With HSE06 + spin-orbit coupling, we obtain for the Ge/Si₀.₃₄₃₇₅Ge₀.₅₃₁₂₅Sn₀.₁₂₅ heterojunction on a (001) Ge substrate a CBO (second layer − the first layer) of -0.000405 eV, a VBO (first layer − the second layer) of 0.102 eV, a calculated band gap of the first layer of 0.716 eV and a calculated band gap of the second layer of 0.817 eV.
Calculations on PbGe3O8 (C2/m) with HSE06@PBE yield a calculated band-gap energy of 2.08 eV.
Calculations on CeTeCl (P4/nmm) with r2SCAN+rVV10 yield a spacing between the uppermost valence band and the next one of like spin of 0.08 eV.
With PBEsol+DMFT, we obtain for PtCo₂Cu₃ (P6̄m2) a largest lasting magnetic moment of any d shell in the paramagnetic regime of 1.274 Bohr magnetons, a max. d-shell μ_inst of 1.760 Bohr magnetons and a quasiparticle mass enhancement 1/Z of 3.539.
With r2SCAN+rVV10, we obtain for C₁₀H₁₈N₂O₅ (P2₁) an average Bader volume per C atom of 7.2 Å³, an average Bader volume per H atom of 5.4 Å³, an average Bader volume per O atom of 16.5 Å³ and an average Bader volume per N atom of 12.7 Å³.
With hybrid DFT (HSE06), we obtain for Ti3Ag (Pm-3n) (-3% biaxial strain in the (001) plane, other dimensions held) (remark: without LO-TO splitting) a top zone-centre optical mode of 328 cm^-1.
Calculations on RaPbF₆ (Cmme) with DFT (r2SCAN) yield a crystallographic density Dx of 7.03 g/cm^3, a ΔE vs. competing phases of 33 meV atom⁻¹ and an atomisation energy per atom of 4.11 eV per atom.
With r2SCAN+rVV10, we obtain for Ba₈Te₄Se₃S (R3̄m) (absolute temperature 300 K) a median mean free path of heat-carrying phonons of 34 nm, a median heat-carrier speed of 1.6 km/s and a median heat-carrier lifetime of 17 ps.
Calculations on electrons as charge carriers in LSO (lutetium oxyorthosilicate) with HSE06 + spin-orbit coupling yield a largest ratio of power factor to scattering time at 300 K of 2.8 ×10¹⁰ W/(m K² s), a largest ratio of power factor to scattering time at 600 K of 7.6 ×10¹⁰ W/(m K² s) and a largest ratio of power factor to scattering time at 900 K of 14 ×10¹⁰ W/(m K² s).
Calculations on BaLa₄Mg₅ (P4/mmm) with DFT (r2SCAN) yield a magnetization M of 0.01 μ_B/atom.
With DFT (r2SCAN), we obtain for melt-quenched amorphous cobalt-zirconium-chromium (73 at.% Co, 20 at.% Zr and 7 at.% Cr) (remark: a learned potential made the glass) a dens. of 8.098 g/cm^3 and a per-atom formation energy of 0.022 eV per atom.
With DFT (r2SCAN), we obtain for W₃Fe (Cmmm) a total DOS at the Fermi energy calculated with SOC of 0.48 per eV per atom and a cohesive energy with SOC of 6.74 eV per atom.
Calculations on AuBr₂Cl (P2₁/c) with r2SCAN+rVV10 yield an average Bader volume per Au atom of 20.3 Å³, an average Bader volume per Br atom of 33.1 Å³ and an average Bader volume per Cl atom of 30.0 Å³.
Calculations on TiRhPdAg (Pmmm) (keeping the ZrRhPdAg lattice) with DFT-PBEsol (remark: without LO-TO splitting) yield a top zone-centre optical mode of 201 cm^-1.
With r2SCAN + spin-orbit coupling, we obtain for Hf₂FeAl (P4/mmm) a magnetic anisotropy constant K of 1.65 MJ/m³ and an anisotropy energy E_ani of 0.71 meV per magnetic atom.
With DFT (r2SCAN), we obtain for Zr₂IrZn (Amm2) an electron occupation of the 4d subshell per zirconium atom of 3.2, an occupied Zr 4d band center relative to the Fermi level of -2.14 eV, an electron occupation of the 5d subshell per iridium atom of 8.0, an occupied Ir 5d band center relative to the Fermi level of -3.10 eV, an electron occupation of the 3d subshell per zinc atom of 9.9 and an occupied Zn 3d band center relative to the Fermi level of -7.36 eV.